Computed values

With r²SCAN+U, we obtain for Fe5V(PO4)6 (P1) a cell volume (Z = 1) of 430.2 Å³.